Computed values

| Compound | Space group | Theory | Remark | Result |
|---|---|---|---|---|
| Y2CaTe4 | C2/m | HSE06 hybrid DFT | - | total spin moment 0.00 μB per formula unit |
| SnMn3 | Fm-3m | r2SCAN meta-GGA | - | net moment 3.38 μB/formula unit |
| LaCuOTe | P4/nmm | HSEsol | - | magnetic moment 0.00 μB/formula unit |
| Ga3Ni2Co | P4/mmm | r2SCAN meta-GGA | - | net moment m per formula unit 1.06 μB |
| VMnAuF6 | P42nm | PBE+U | another spin order may be lower | magnetic moment 7.00 μB/formula unit |
| AuNi3As8 | R-3 | r2SCAN meta-GGA | - | net magnetic moment 0.00 μB/formula unit |
| SnNi2Co3Sr | P63/mmc | DFT (PBE) | another spin order may be lower | total magnetic moment per formula unit 4.49 μB |
| MnSeO4F | Pnma | r2SCAN meta-GGA | - | total spin moment 0.00 μB/formula unit |
| VPt2S6 | C2/m | rVV10+SOC | another spin order may be lower | total spin moment 1.01 μB/formula unit |
| CuLa2LiO2Se2 | P-4m2 | r2SCAN meta-GGA | - | total magnetic moment per formula unit 0.00 μB |
| Sn2MnCuSe5 | Cmc21 | r2SCAN meta-GGA | - | total spin moment 3.08 μB per formula unit |
| RhFe3Si4 | R3 | DFT-LDA | - | net moment m per formula unit 1.09 μB |
| V2OF5 | P1 | r2SCAN+U | - | total spin moment 3.00 μB/formula unit |
| rutile (titania) | - | HSE06+D3 | - | total spin moment 0.00 μB/formula unit |
| lutetium borate (LuBO3) | P63/mmc | r2SCAN meta-GGA | - | total magnetic moment per formula unit 0.00 μB |
| uranium trialuminide (UAl3) | Pm-3m | AM05 | in its own antiferromagnetic order | total spin moment per formula unit 0.00 μB |